formula	symmetry	theory	remark	result
trigonal ordered Cd0.5Hg0.5Te	P3m1, No. 156	GGA-PBEsol	-	unit cell volume (8 atoms) 275.1 Å³
hexagonal FeAl6Ge2 (iron aluminum germanide)	P-62m, No. 189	GGA-PBEsol	-	volume of the unit cell (Z = 1) 141.5 Å³
orthorhombic ZrGe3O8	Cmmm, No. 65	SevenNet-0 (machine-learned potential)	-	cell volume V 255.9 Å³; number of formula units Z 2; volume per atom 10.66 Å³
tetragonal ordered Cd0.5Zn0.5Te	I-42d, No. 122	GGA-PBEsol	-	unit cell volume (16 atoms) 490.3 Å³
CsCl-type CsH	Pm-3m	r²SCAN	-	unit cell volume (Z = 1) 55.48 Å³
La2Mg4PdPt	Amm2	r²SCAN	-	unit cell volume 377.8 Å³; number of formula units Z 2
trigonal Cs2Ba2U2O9 (cesium barium uranium oxide)	P-3m1, No. 164	r²SCAN	-	volume of the unit cell (Z = 1) 280.2 Å³
orthorhombic CuInO(PO4)	Pnma, No. 62	r²SCAN	-	volume of the conventional unit cell 379.2 Å³; number of atoms in the cell 32; volume per atom 11.85 Å³
monoclinic Mg3Au2In4 intermetallic	C2/m, No. 12	HSE	-	unit cell volume (Z = 2) 407.7 Å³
BaFe3Ge2	P63/mmc	r²SCAN	-	volume of the unit cell 228.1 Å³; number of atoms in the cell 12
trigonal Li3InO3 (lithium indium oxide)	P-31m, No. 162	r²SCAN	-	cell volume V 140.1 Å³; number of formula units Z 2
tetragonal CaPt8Cu18Ag4Zn	P4/mmm, No. 123	r²SCAN	-	unit cell volume 436.2 Å³; number of formula units Z 1
tetragonal CaYMg14 intermetallic	P4/mmm, No. 123	r²SCAN	-	volume of the conventional unit cell (Z = 1) 385.9 Å³
orthorhombic Zr2MnIr2CuAl2	Fmm2, No. 42	r²SCAN	-	volume of the conventional unit cell 970.4 Å³; number of atoms in the cell 64
tetragonal LaBiO2I2	P4mm, No. 99	SevenNet-l3i5+D3(BJ) (machine-learned potential)	-	unit cell volume 154.3 Å³; number of formula units Z 1
tetragonal Mg2NiIr3Si4 (magnesium nickel iridium silicide)	P-4m2, No. 115	r²SCAN	-	volume of the unit cell (Z = 1) 151.3 Å³
rhombohedral Pb2Hf7O16 (lead hafnium oxide)	R-3, No. 148	GGA-PBEsol	-	cell volume V (hexagonal axes) 930.7 Å³; number of atoms in the cell 75; volume per atom 12.41 Å³
trigonal Ga6N2P3As	P3m1, No. 156	PBEsol+D3(BJ)	-	unit cell volume 209.5 Å³; number of atoms in the cell 12
NaBH8O7	P-1	PBE+D3(BJ)	-	cell volume V 283.9 Å³; number of atoms in the cell 34
orthorhombic RbBiCo2O5 (rubidium bismuth cobalt oxide)	Cmc2_1, No. 36	r2SCAN+rVV10	-	unit cell volume (Z = 4) 528.8 Å³; volume per atom 14.69 Å³
orthorhombic potassium stannate (K2SnO3)	Pnma, No. 62	r²SCAN	-	unit-cell volume (24 atoms) 418.8 Å³
cubic ordered Ga0.75Al0.25N	P-43m, No. 215	LDA	-	conventional cell volume 87.11 Å³; number of atoms in the cell 8
orthorhombic In2GaBP4	Pmm2, No. 25	PET-OMat-S+D3(BJ) (machine-learned potential)	-	unit-cell volume 160.5 Å³; number of formula units Z 1
rhombohedral Ba3MnO4 (barium manganese oxide)	R-3c, No. 167	rigid-ion Morse (force field)	doubtful: it relaxed to a cell whose proportions differ from the given one's by over 8%	conventional cell volume (hexagonal axes, 48 atoms) 925.4 Å³